DFT results

Task: estimate the r2SCAN+SOC result for AgLa2NV (P4/mmm, no. 123).
Answer: orbital moments (spins along c, La) 0.000 μB, orbital moments (spins along c, V) -0.048 μB and orbital moments (spins along a, V) -0.032 μB

Q: What does PET-OMAD-S (machine-learned potential) give for B3In2P5 (Imm2, no. 44)?
A: The shear modulus (Hill average) is 63.90 GPa, the Young's modulus (Hill average) is 159.3 GPa, the Poisson's ratio (Hill average) is 0.247, the longitudinal speed of sound in a polycrystal is 6.580 km/s, the transverse speed of sound in a polycrystal is 3.816 km/s and the elastic Debye temperature is 502.7 K.

Q: What does r2SCAN+SOC give for positive charge carriers (holes) in CsLuO8W2 (P2/c, no. 13) (remark: The holes are so heavy that they may hop rather than move in bands, which the calculation assumes)?
A: The Seebeck coefficient at 900 K (doping 1e+18 per cm³) is 862 μV/K, the Seebeck coefficient at 900 K (doping 1e+19 per cm³) is 664 μV/K, the Seebeck coefficient at 900 K (doping 1e+20 per cm³) is 465 μV/K and the Seebeck coefficient at 900 K (doping 1e+21 per cm³) is 267 μV/K.

Task: estimate the r2SCAN+rVV10 shifted to the HSE06 gap result for AgAl2Cl8Cs (P-3, no. 147).
Answer: onset of direct absorption at 1 per μm 6.24 eV, calculated onset above band gap 0.86 eV, onset of direct absorption at 10 per μm 7.14 eV, direct absorption at 589 nm 0.00 per μm and efficiency of an ideal solar cell 0.5 μm thick by direct absorption 0.0 %

Task: estimate the r2SCAN+rVV10 result for I-42m V3S(110) on I-42d AgInS2(110).
Answer: shortest distance across 2.28 Å and interface dipole -1.48 eV

Task: estimate the r2SCAN result for As2S6Zn3 (I-43m, no. 217).
Answer: shear modulus 18 GPa and Young's modulus 47 GPa

Q: What does r2SCAN give for ilmenite-type O3TiZn (temperature: 600 K)?
A: The lattice thermal conductivity (a) is 3.5 W/(m K), the lattice thermal conductivity (b) is 3.5 W/(m K) and the lattice thermal conductivity (c) is 2.7 W/(m K).

Task: estimate the HSE06 result for electron carriers in Bi2BrO4Pr (P4/mmm, no. 123).
Answer: Seebeck coefficient at 600 K (doping 1e+18 per cm³) -428 μV/K, Seebeck coefficient at 600 K (doping 1e+19 per cm³) -236 μV/K and Seebeck coefficient at 600 K (doping 1e+20 per cm³) -85 μV/K